First-principles data

With r²SCAN with HSE06 band edges, we obtain for a CaAl₂ contact on 4H-SiC(000-1) (remark: this method failed its lab check) an electron barrier of 1.47 eV and a hole barrier of 1.67 eV.

Calculations on the Ta(100)–1L phosphorene interface with r²SCAN+rVV10 with HSE06 band edges (remark: the sheet didn't stay whole; this method failed a lab check: a barrier's change between two contacts, against spectra) yield an electron barrier of 0.786 eV and a hole barrier of 0.731 eV.

With r²SCAN+rVV10 with HSE06 band edges, we obtain for Pb(111) on BaWO₄(001) an electron barrier of 1.94 eV.

Calculations on a hexagonal Ti₃AlC₂(0001) contact to cubic Li₃Sb(110), coincidence cell 2 with r²SCAN+rVV10 with HSE06 band edges (remark: this method failed a lab check: a barrier's change between two metals on one substrate) yield an electron barrier of 0.0680 eV and a hole barrier of 0.960 eV.

With r²SCAN+rVV10 with HSE06 band edges, we obtain for a cubic Ag(110) contact to tetragonal ZnSiAs₂(101) (remark: this method failed a lab check: a barrier's change between two metals on one substrate) an electron barrier of 1.33 eV and a hole barrier of 0.36 eV.

With r²SCAN+rVV10 with HSE06 band edges, we obtain for Ir(111) on CaWO₄(001) an electron barrier of 1.66 eV.

With r²SCAN with HSE06 band edges, we obtain for a NiSi contact on Ge(111) an electron barrier of 0.578 eV and a hole barrier of 0.0745 eV.

With r²SCAN+rVV10 with HSE06 band edges, we obtain for the Mg(0001)–1L HfSe₂ interface (remark: this method failed a lab check: a barrier's change between two contacts, against spectra) an electron barrier of 0.200 eV and a hole barrier of 0.936 eV.

With r²SCAN with HSE06 band edges, we obtain for a HfSi₂ contact on CdZnTe₂(110) (remark: this method failed a lab check: a barrier's change between two contacts on one III–V crystal; this method failed a lab check: a barrier's change between two nitrides or other such compounds on Si or Ge) an electron barrier of 0.416 eV and a hole barrier of 1.06 eV.

With r²SCAN with HSE06 band edges, we obtain for a NbH₂ contact on AlGaN₂(000-1) (remark: this method failed its lab check) an electron barrier of 2.38 eV and a hole barrier of 1.80 eV.

With r²SCAN with HSE06 band edges, we obtain for a NbB₂ contact on In₂AsP(001) (remark: this method failed a lab check: a barrier's change between two contacts on one III–V crystal; this method failed a lab check: a barrier's change between two nitrides or other such compounds on Si or Ge) an electron barrier of -0.105 eV and a hole barrier of 0.855 eV.

Calculations on a hexagonal Ti₂AlN(0001) contact to orthorhombic GdAlO₃(110) with r²SCAN+rVV10 with HSE06 band edges (remark: this method failed a lab check: a barrier's change between two metals on one substrate; 4f levels left out) yield an electron barrier of 2.54 eV and a hole barrier of 4.30 eV.

With r²SCAN with HSE06 band edges, we obtain for a Ti₃Sb contact on F-terminated diamond(110) (remark: this method failed its lab check) an electron barrier of 0.39 eV and a hole barrier of 4.90 eV.

Calculations on a cubic Nb(110) contact to orthorhombic BaZnOS(110), coincidence cell 3 with r²SCAN+rVV10 with HSE06 band edges (remark: this method failed a lab check: a barrier's change between two metals on one substrate) yield an electron barrier of 1.19 eV and a hole barrier of 2.19 eV.

With r²SCAN with HSE06 band edges, we obtain for Sc3Si5 on CdS(000-1) (remark: this method failed a lab check: a barrier's change between two contacts on one III–V crystal; this method failed a lab check: a barrier's change between two nitrides or other such compounds on Si or Ge) an electron barrier of -0.0895 eV and a hole barrier of 2.25 eV.

Calculations on monolayer WSe2 on Au(111) with r²SCAN+rVV10 with HSE06 band edges (remark: this method failed a lab check: a barrier's change between two contacts, against spectra) yield an electron barrier of 0.925 eV and a hole barrier of 0.824 eV.